Computed values

VI<sub>3</sub> (space group #2), bands: r2scan, kelvin: 600 by r²SCAN+DMFT on the frontier bands at 600 K, paramagnetic → long-lived local moment along one axis from paramagnetic DMFT on the frontier bands 2 μ_B